First-principles data

ordered Mg0.5Hg0.25Cd0.25S (#121), Hg_Cd defect, in the growth that favours it most by r2SCAN with HSE06 band edges -> defect formation energy at mid-gap 0.08 eV
Ga5As3S3 (#25), H_i defect, in the growth that favours it most by r2SCAN with HSE06 band edges -> defect formation energy at mid-gap 0.85 eV
olivine dimagnesium silicate, O_i defect, in the growth that favours it most by r2SCAN with HSE06 band edges (remark: further charges may be stable) -> defect formation energy at mid-gap 3.08 eV
monoclinic gallium sesquiselenide, Si_Ga defect, site 4a at 0 0.09 0, in the growth that favours it most by r2SCAN with HSE06 band edges (remark: further charges may be stable) -> defect formation energy at mid-gap 0.61 eV
Sc2BaSi3O10 (#11), V_Ba defect, in the growth that favours it most by r2SCAN with HSE06 band edges (remark: further charges may be stable) -> defect formation energy at mid-gap 0.57 eV
Sn2TeSe6 (#12), Sn_Te defect, in the growth that favours it most by r2SCAN+rVV10 with HSE06 band edges (remark: further charges may be stable) -> defect formation energy at mid-gap 0.07 eV
2H-silver cobaltite, V_O defect, in the growth that favours it most by r2SCAN with HSE06 band edges (remark: further charges may be stable) -> defect formation energy at mid-gap 2.43 eV
yttrium tantalum oxide (Y3TaO7) (#20), Ti_Ta defect, in the growth that favours it most by r2SCAN with HSE06 band edges (remark: further charges may be stable) -> defect formation energy at mid-gap -0.38 eV
HgCd3Te4 (P-4m2), F on Te's site, site 2g at 0 0.5 0.13, in the growth that favours it most by r2SCAN+rVV10 with HSE06 band edges -> defect formation energy at mid-gap 1.06 eV
Cd4Te2SeS (I-42m), Sm on Cd's site, in the growth that favours it most by r2SCAN+rVV10 with HSE06 band edges -> defect formation energy at mid-gap 1.21 eV
Mg2Ti3O8 (P63mc), Cl on O's site, site 6c at 0.16 0.84 0.27, in the growth that favours it most by r2SCAN with HSE06 band edges (remark: further charges may be stable) -> defect formation energy at mid-gap -0.44 eV
anatase titanium(IV) oxide, Ti_i defect, in the growth that favours it most by r2SCAN with HSE06 band edges (remark: further charges may be stable) -> defect formation energy at mid-gap -5.49 eV
MgHgSe2 (Cm), Hg vacancy, site 2a at 0.75 0 0.24, in the growth that favours it most by r2SCAN+rVV10 with HSE06 band edges -> defect formation energy at mid-gap 1.58 eV
magnesium aluminum sulfide (Mg2Al2S5) (#164), V_S defect, site 1a at 0 0 0, in the growth that favours it most by r2SCAN+rVV10 with HSE06 band edges -> defect formation energy at mid-gap 0.77 eV
sulvanite copper niobium sulfide, F_S defect, in the growth that favours it most by r2SCAN with HSE06 band edges -> defect formation energy at mid-gap 1.82 eV
ordered Ba0.75Sr0.25O (#65), F_O defect, site 4i at 0 0.26 0, in the growth that favours it most by r2SCAN with HSE06 band edges (remark: further charges may be stable) -> defect formation energy at mid-gap -1.31 eV
Zn2OS (I-42d), Al on Zn's site, in the growth that favours it most by r2SCAN with HSE06 band edges -> defect formation energy at mid-gap 1.06 eV
calcium magnesium arsenide (Ca2MgAs2) (#36), V_Ca defect, site 4a at 0 0.03 0, in the growth that favours it most by r2SCAN+rVV10 with HSE06 band edges (remark: further charges may be stable) -> defect formation energy at mid-gap 1.52 eV
CdBiS2Br (#12), H_i defect, in the growth that favours it most by r2SCAN with HSE06 band edges (remark: further charges may be stable) -> defect formation energy at mid-gap 1.01 eV
rubidium thulium oxide (RbTmO2) (#166), H_i defect, in the growth that favours it most by r2SCAN with HSE06 band edges -> defect formation energy at mid-gap 1.19 eV
anorpiment (arsenious sulfide) (#2), Se_As defect, site 2i at 0.06 0.14 0.33, in the growth that favours it most by r2SCAN+rVV10 with HSE06 band edges -> defect formation energy at mid-gap 1.23 eV
orthorhombic lanthanum indium oxide (#62), Co_In defect, in the growth that favours it most by r2SCAN with HSE06 band edges -> defect formation energy at mid-gap 0.75 eV
rock salt strontium monoselenide, Li_Sr defect, in the growth that favours it most by r2SCAN+rVV10 with HSE06 band edges (remark: further charges may be stable) -> defect formation energy at mid-gap 0.38 eV
ordered BeSiAs1.5P0.5 (#5), V_Be defect, in the growth that favours it most by r2SCAN with HSE06 band edges (remark: further charges may be stable) -> defect formation energy at mid-gap 1.95 eV
Ag4CdSi2S7 (Cc), F on S's site, site 4a at 0.39 0.2 0.62, in the growth that favours it most by r2SCAN with HSE06 band edges -> defect formation energy at mid-gap 1.12 eV
chalcopyrite silver selenogallate (#122), Se_i defect, in the growth that favours it most by r2SCAN with HSE06 band edges -> defect formation energy at mid-gap 1.64 eV
SrY2O4 (Pnma), Sr on Y's site, site 4c at 0.08 0.25 0.39, in the growth that favours it most by r2SCAN with HSE06 band edges (remark: further charges may be stable) -> defect formation energy at mid-gap -0.26 eV
alpha-B (R-3m), interstitial Li, in the growth that favours it most by r2SCAN with HSE06 band edges (remark: further charges may be stable) -> defect formation energy at mid-gap 1.46 eV
Cu2CdGeTe2S2 (C2), In on Cd's site, in the growth that favours it most by r2SCAN with HSE06 band edges -> defect formation energy at mid-gap 0.32 eV
SrTiSiO5 (C2/c), Si on Ti's site, in the growth that favours it most by r2SCAN with HSE06 band edges (remark: further charges may be stable) -> defect formation energy at mid-gap 0.95 eV
Fr4ReN3 (C2/c), N vacancy, site 4e at 0 0.85 0.25, in equilibrium with the phases into which the crystal would decompose by r2SCAN+rVV10 with HSE06 band edges (remark: The perfect crystal gains by a distortion that a defect or a carrier set off in another calculation, so it is probably unstable at 0 K, and these numbers are for the undistorted form) -> defect formation energy at mid-gap 1.69 eV
sodium silver fluoride (Na4AgF5) (#71), Na_Ag defect, in the growth that favours it most by r2SCAN with HSE06 band edges (remark: Its formation energy is below zero at every Fermi level, so either the crystal takes up this defect in bulk, or a competing phase that would limit it isn't listed) -> defect formation energy at mid-gap -0.15 eV